{"compound": "Ta3Nb3B4", "space_group": "Amm2", "method": "r²SCAN", "density of states at the Fermi energy including spin-orbit interaction [per eV per atom]": 0.25, "E_coh (SOC) [eV/atom]": 7.36}
{"compound": "MgPd3Pt2", "space_group": "P21/m", "method": "r²SCAN", "density of states at the Fermi energy including spin-orbit interaction [per eV per atom]": 0.88}
{"compound": "Sc2PtSb", "space_group": "Amm2", "method": "r²SCAN", "density of states at the Fermi energy including spin-orbit interaction [per eV per atom]": 0.37}
{"compound": "CaYAuSe3", "space_group": "P21/m", "method": "r²SCAN", "density of states at the Fermi energy including spin-orbit interaction [per eV per atom]": 0.01}
{"compound": "HfNiZn", "space_group": "P-62m", "method": "r²SCAN", "density of states at the Fermi energy including spin-orbit interaction [per eV per atom]": 0.62, "E_coh (SOC) [eV/atom]": 4.46}
{"compound": "Ta6W", "space_group": "C2/m", "method": "r²SCAN", "density of states at the Fermi energy including spin-orbit interaction [per eV per atom]": 1.07, "E_coh (SOC) [eV/atom]": 7.56}
{"compound": "ZrNi4Au", "space_group": "F-43m", "method": "r²SCAN", "density of states at the Fermi energy including spin-orbit interaction [per eV per atom]": 0.48}
{"compound": "TmYb2(BO3)2", "space_group": "C2/m", "method": "r²SCAN", "remark": "4f levels left out", "density of states at the Fermi energy including spin-orbit interaction [per eV per atom]": 0.56}
{"compound": "La3PtSi3", "space_group": "Imm2", "method": "r²SCAN", "density of states at the Fermi energy including spin-orbit interaction [per eV per atom]": 0.58, "E_coh (SOC) [eV/atom]": 5.35}
{"compound": "HfNiZnAl", "space_group": "F-43m", "method": "r²SCAN", "density of states at the Fermi energy including spin-orbit interaction [per eV per atom]": 0.34, "E_coh (SOC) [eV/atom]": 4.35}
{"compound": "Ba5AgAu", "space_group": "P21/m", "method": "r²SCAN", "density of states at the Fermi energy including spin-orbit interaction [per eV per atom]": 0.88}
{"compound": "Zr2IrCu", "space_group": "P21/m", "method": "r²SCAN", "density of states at the Fermi energy including spin-orbit interaction [per eV per atom]": 0.47, "E_coh (SOC) [eV/atom]": 6.00}
{"compound": "Ca2Rh4Sn3Ge", "space_group": "P-4m2", "method": "r²SCAN", "density of states at the Fermi energy including spin-orbit interaction [per eV per atom]": 0.48}
{"compound": "Zr10Bi7", "space_group": "P-31m", "method": "r²SCAN", "density of states at the Fermi energy including spin-orbit interaction [per eV per atom]": 0.60}
{"compound": "BiInO4", "space_group": "Cmmm", "method": "r²SCAN", "density of states at the Fermi energy including spin-orbit interaction [per eV per atom]": 0.014}
{"compound": "Cs3In2I7", "space_group": "I4/mmm", "method": "r2SCAN+rVV10", "density of states at the Fermi energy including spin-orbit interaction [per eV per atom]": 0.16}
{"compound": "Pt6Zn3Ga", "space_group": "P21/m", "method": "r²SCAN", "density of states at the Fermi energy including spin-orbit interaction [per eV per atom]": 0.36}
{"compound": "U2Mo3Ge4", "space_group": "P21/c", "method": "r²SCAN", "density of states at the Fermi energy including spin-orbit interaction [per eV per atom]": 0.66}
{"compound": "Sr2MgPt3Ga4", "space_group": "P-4m2", "method": "r²SCAN", "density of states at the Fermi energy including spin-orbit interaction [per eV per atom]": 0.54}
{"compound": "SrZnSb2", "space_group": "Pnma", "method": "r2SCAN+rVV10", "density of states at the Fermi energy including spin-orbit interaction [per eV per atom]": 0.05}
{"compound": "Hf3Rh2Ir", "space_group": "P-3m1", "method": "r²SCAN", "density of states at the Fermi energy including spin-orbit interaction [per eV per atom]": 0.80, "E_coh (SOC) [eV/atom]": 6.76}
{"compound": "Ra2Au", "space_group": "Pnnm", "method": "r²SCAN", "density of states at the Fermi energy including spin-orbit interaction [per eV per atom]": 0.78}
{"compound": "Pd5Pt6Al", "space_group": "Immm", "method": "r²SCAN", "density of states at the Fermi energy including spin-orbit interaction [per eV per atom]": 1.18}
{"compound": "Co5PdPt6", "space_group": "Cmmm", "method": "r²SCAN", "density of states at the Fermi energy including spin-orbit interaction [per eV per atom]": 0.60}
{"compound": "YScAu6", "space_group": "C2/m", "method": "r²SCAN", "density of states at the Fermi energy including spin-orbit interaction [per eV per atom]": 0.42}
{"compound": "La2Rh12Sb7", "space_group": "P-3", "method": "r²SCAN", "density of states at the Fermi energy including spin-orbit interaction [per eV per atom]": 0.75}
{"compound": "Ba2Au3Sn", "space_group": "Pmm2", "method": "r²SCAN", "density of states at the Fermi energy including spin-orbit interaction [per eV per atom]": 0.39}
{"compound": "Ca8Sb5As", "space_group": "I-4", "method": "r2SCAN+rVV10", "density of states at the Fermi energy including spin-orbit interaction [per eV per atom]": 0.58}
{"compound": "HfNb3B4", "space_group": "Pmm2", "method": "r²SCAN", "density of states at the Fermi energy including spin-orbit interaction [per eV per atom]": 0.23, "E_coh (SOC) [eV/atom]": 7.07}
{"compound": "Ca2Rh4PdSb3", "space_group": "P-4m2", "method": "r²SCAN", "density of states at the Fermi energy including spin-orbit interaction [per eV per atom]": 0.67}
{"compound": "SbAs3", "space_group": "R-3m", "method": "r2SCAN+rVV10", "density of states at the Fermi energy including spin-orbit interaction [per eV per atom]": 0.11}
{"compound": "CoPtTe4", "space_group": "C2/m", "method": "r2SCAN+rVV10", "density of states at the Fermi energy including spin-orbit interaction [per eV per atom]": 0.26}